DFT results

Compound & Symmetry & Theory & Volume-specific absorption cross-section σ_abs/V of a small sphere in H₂O (400–700 nm) [μm²/μm³] & Volume-specific absorption cross-section σ_abs/V of a small sphere in H₂O (700–1350 nm) [μm²/μm³] \\
\hline
BaRh2In2 & Fddd & r2SCAN & 21 & 5.0 \\
Mo2Zr Laves phase & - & r2SCAN & 8.9 & 2.6 \\
Zr-Ti-Rh compound ZrTiRh2 & P4/mmm & r2SCAN & 13 & 4.2 \\
Y-Pt-Ga compound Y2PtGa2 & C2/m & r2SCAN & 21 & 6.0 \\
lanthanum sulfide (La4S7) & I-42m & r2SCAN & 3.8 & 19 \\
La-Co-Al compound LaCo2Al9 & I41/amd & r2SCAN & 12 & 3.9 \\
Cu3Au4Al & I4/mmm & r2SCAN & 29 & 0.90 \\
Y-Sc-Zn compound YScZn6 & P4/mmm & r2SCAN & 11 & 6.9 \\
Y-Rh-Pd-Au compound YRhPdAu & Pmmm & r2SCAN & 9.9 & 5.6 \\
PdCu4Ag & F-43m & r2SCAN & 17 & 5.7 \\
PtCu3 & I4/mmm & r2SCAN & 19 & 3.9 \\
Ca6Mg5Al & Immm & r2SCAN & 31 & 8.2 \\